Simulation summary

| compound | symmetry | system | functional | remark | result |
|---|---|---|---|---|---|
| cristobalite-type boron orthophosphate | - | B-site Be (Be_B), in the growth regime where the defect forms most readily | r2SCAN with HSE06 band edges | further charges may be stable | formation energy with Fermi level in mid gap -0.75 eV |
| BiFeIO6 | P-31c | - | r2SCAN | - | distance to the next valence band of its spin 0.67 eV |
| Sc2In2N | R-3m | - | MACE-MPA-0 (machine-learned potential) | - | shear modulus (Hill average) 27.89 GPa; Young's modulus (Hill average) 75.23 GPa; elastic constant C11 154.4 GPa; elastic constant C12 49.57 GPa; elastic constant C13 38.15 GPa; elastic constant C33 185.0 GPa |
| C2I2F4 | P21/c | - | r2SCAN+rVV10 | - | energy above hull 262 meV/atom; cohesive energy 3.74 eV/atom; density 3.71 g/cm³; formation energy with spin-orbit coupling -1.007 eV/atom |
| betaII-lithium zinc orthosilicate | - | - | r2SCAN | - | energy above hull 0.0 meV/atom; cohesive energy 5.08 eV/atom; density 3.54 g/cm³ |
| Sc2MoO6(110) surface | P4_2/mnm | - | HSE06, as a correction to r2SCAN | - | surface ionisation energy by HSE06 7.97 eV; surface electron affinity by HSE06 4.89 eV |
| zincblende zinc(II) sulfide | - | Zn-site Co (Co_Zn), 12.5% Co substitution | HSE06 | - | lattice constant a 5.420 Å; mean distance from the doped site to its 4 nearest neighbours 2.335 Å; change in volume per atom -0.287 % |
| Y3Ga5Al6 | Pmmn | - | r2SCAN | - | electrons per atom (filled shells, Y 4d) 2.3; band centre from the Fermi level (filled shells, Y 4d) -2.64 eV; electrons per atom (filled shells, Ga 4s) 1.1; band centre from the Fermi level (filled shells, Ga 4s) -7.04 eV; electrons per atom (filled shells, Ga 4p) 2.3; band centre from the Fermi level (filled shells, Ga 4p) -3.69 eV |
| Mg3CdZn3O7 | R3m | neutral Mg-on-Zn antisite (site 1 of 3), 42-atom cell | DSH | - | calculated widest gap near the Fermi level 3.442 eV; calculated gap between filled and empty levels 3.442 eV |
| NaPbB5O9 | P2_1/c | Na-site Fe (Fe_Na) | DD-RSH-CAM | further charges may be stable | transition level above valence band (0/-2) 6.99 eV; transition level below conduction band (0/-2) 0.86 eV; transition level above valence band (-2/-3) 7.07 eV; transition level below conduction band (-2/-3) 0.77 eV |
| Dy3GaO6 | Cmc2_1 | - | r2SCAN | - | highest vibration at Γ, without the longitudinal shift 677 cm⁻¹; scattering efficiency of the strongest Raman line between 700 and 1400 cm⁻¹ 0.0 10⁻⁹ per cm and steradian; scattering efficiency of all the Raman lines between 700 and 1400 cm⁻¹, longitudinal ones aside 0.0 10⁻⁹ per cm and steradian |
| SrAu2S2 | I4_1/amd | T = 300 K | r2SCAN+rVV10 | - | frequency below which heat is carried in 100 nm grains (50%) 39 cm-1; frequency below which heat is carried in 100 nm grains (90%) 88 cm-1 |
| Ag2Cu2O3 | I4_1/amd | T = 300 K | r2SCAN | - | median free path (heat carriers) 11 nm; median speed (heat carriers) 2.0 km/s; median lifetime (heat carriers) 4.4 ps |
| Rb2PmHoS4 | P2/m | - | HSE06 | 4f levels left out | calculated least direct gap 3.14 eV |
| chromium monogermanide | P2_13 | T = 300 K | r2SCAN | - | frequency below which heat is carried (50%) 52 cm-1; frequency below which heat is carried (90%) 124 cm-1 |
| Al3VO6 | R3 | - | r2SCAN+U | - | largest atomic moment 1.53 μB; magnetisation 0.00 T; lead of parallel spins over the best other order -2 meV per magnetic atom |